DFT results

| compound | symmetry | theory | result |
|---|---|---|---|
| Ni-Ga-Al compound Ni4GaAl3 | R3, rhombohedral | r2SCAN meta-GGA | principal EFG component V_zz at the Ga site -5.57 ×10²¹ V/m²; asymmetry parameter of the electric field gradient at Ga 0.00; size of the Ga NMR quadrupolar coupling C_Q 23.0 MHz; position of the highest-frequency peak in the gallium NQR spectrum 11.5 MHz; principal EFG component V_zz at the Al site -2.05 ×10²¹ V/m²; asymmetry parameter of the electric field gradient at Al 0.12 |
| C13H16BNO2 | C2/c, monoclinic | r2SCAN+rVV10 | principal EFG component V_zz at the B site 2.92 ×10²¹ V/m²; asymmetry parameter of the electric field gradient at B 0.51; size of the B NMR quadrupolar coupling C_Q 2.87 MHz; position of the highest-frequency peak in the boron NQR spectrum 1.49 MHz; principal EFG component V_zz at the O site 13.3 ×10²¹ V/m²; asymmetry parameter of the electric field gradient at O 0.22 |
| Fr3CuF6 | P-1 | r2SCAN meta-GGA | principal EFG component V_zz at the Cu site 0.019 ×10²¹ V/m²; asymmetry parameter of the electric field gradient at Cu 0.86; size of the Cu NMR quadrupolar coupling C_Q 0.100 MHz; position of the highest-frequency peak in the copper NQR spectrum 0.056 MHz |
| Eu2O2(CN2) | P-3m1, trigonal | r2SCAN meta-GGA | principal EFG component V_zz at the C site -4.04 ×10²¹ V/m²; asymmetry parameter of the electric field gradient at C 0.00; principal EFG component V_zz at the O site -0.81 ×10²¹ V/m²; asymmetry parameter of the electric field gradient at O 0.00; size of the O NMR quadrupolar coupling C_Q 0.502 MHz; position of the highest-frequency peak in the oxygen NQR spectrum 0.151 MHz |